KAg4Hg3F12 (space group Im-3)
functional: DFT (r2SCAN)
Fermi-level density of states g(EF) in the presence of SOC: 0.31 per eV per atom

hexagonal Tb2Mn3Cu9P7 (space group P-6)
functional: DFT (r2SCAN)
occupied P 3p band centre relative to EF: -4.73 eV

orthorhombic Cr2W3O12 (space group Pbcn)
functional: DFT (r2SCAN)
G: 36 GPa
elastic modulus: 86 GPa

rhombohedral CuMnIn4S8 (space group R3m)
functional: DFT (r2SCAN)
size of the Mn NMR quadrupolar coupling CQ: 6.09 MHz
position of the highest-frequency peak in the manganese NQR spectrum: 1.83 MHz

monoclinic LiMnAlH6 (space group P2_1/c)
functional: DFT (r2SCAN)
heat of formation: -0.15 eV atom⁻¹

monoclinic K6BrF5 (space group C2/m)
functional: DFT (r2SCAN)
mean K Bader volume: 20.4 Å3
mean Br Bader volume: 39.8 Å3
mean F Bader volume: 19.5 Å3

Ti3Re2Ga (space group P4/mmm)
functional: PBEsol+DMFT at 600 K with a fixed double counting
spectral weight on magnetic ions normalised to the total at the poorer edge of the DMFT energy gap, assigned 0 if there is no gap or a broad band sets it: 0.00 %

BaTa6O16 (space group Amm2), O vacancy, site 2a at 0 0 0.19, in the growth that favours it most
functional: r2SCAN with HSE06 band edges
remark: further charges may be stable; By its imaginary polar vibration the perfect crystal would distort at 0 K, and these numbers are for the undistorted form
formation energy E_f of the defect with charge +2 for a Fermi level at the top of the valence band: -4.73 eV

monoclinic Ca7NbSi4O17F (space group Pc)
functional: an estimate of Ce³⁺'s light (r2SCAN+U ΔSCF and a learned potential's force constants)
estimated Stokes shift for trivalent cerium: 0.95 eV
estimated bandwidth of each component of the Ce³⁺ emission doublet at 300 K: 416 meV

monoclinic CaNi2(PO4)2 (space group C2/c)
functional: r2SCAN+U
energy above the convex hull: 12 meV/atom
density: 3.77 g/cm³

2H-WS2 (space group P6_3/mmc)
functional: r2SCAN+D4
K0: 58 GPa
lab value: bulk modulus 61 GPa

rhombohedral LaFe12B6 (space group R-3m), (10-11) face, La termination above 2 Fe
functional: DFT (r2SCAN)
E_vac − EF: 2.59 eV

monoclinic CuNb4Se8 (space group C2/m)
functional: r2SCAN+rVV10
heat of formation: -0.93 eV atom⁻¹

ZrFePb2O6 (space group Fm-3m)
functional: DFT (r2SCAN)
heat of formation: -1.98 eV atom⁻¹

triclinic LiTm7Ta8C16 (space group P-1)
functional: DFT (r2SCAN)
remark: 4f moments left out
magnetic moment: 0.00 Bohr magnetons per atom

Cu2P (space group Fm-3m)
functional: hybrid DFT (HSE06)
V/N: 13.8 A^3/atom

hexagonal CuF3 (space group P6_322)
functional: DFT (r2SCAN)
energy separation to the next valence band of the same spin: 0.15 eV

rhombohedral ordered Mg0.4Cd0.6S (space group R3m), +1.5% (0001) biaxial strain
functional: hybrid DFT (HSE06)
theoretical direct gap Eg,dir: 2.678 eV

interface between crystalline NiPt and a-HfO2, interfacial oxygen 4.5 nm⁻²
functional: r2SCAN with HSE06 band edges
remark: a learned potential made the glass; doubtful
p-SBH: 2.257 eV

tetragonal ZrPd5As (space group P4/mmm)
functional: DFT (r2SCAN)
number of 4p electrons per arsenic atom in filled states: 3.6
occupied As 4p band centre relative to EF: -4.94 eV

Al2HfO5 glass, Cu_i center
functional: hybrid DFT (HSE06)
remark: this method missed its lab check; a learned potential made the glass; only 3 of 6 sites gave a value
standard deviation over sites of the vertical charge transition level above the VBM, charge +3 to +2: 0.35 eV

rhombohedral Ba2PI (space group R-3m)
functional: r2SCAN+rVV10
energy above the convex hull: 0.0 meV/atom
cohesive energy: 4.07 eV atom⁻¹
density: 4.50 g/cm³
spin-orbit-corrected formation energy per atom: -1.705 eV atom⁻¹
lab value: density 4.48 g/cm³ (anti-α-NaFeO2 type)

Cu2AlCrO4 (space group P-3m1)
functional: r2SCAN+U
energy above the convex hull: 9 meV/atom
density: 5.41 g/cm³

tetragonal GeS2 (space group P4_2/nmc), holes
functional: HSE06 with spin–orbit coupling
largest ratio of power factor to scattering time at 300 K: 35 ×10¹⁰ W/(m K² s)
largest ratio of power factor to scattering time at 600 K: 70 ×10¹⁰ W/(m K² s)
largest ratio of power factor to scattering time at 900 K: 95 ×10¹⁰ W/(m K² s)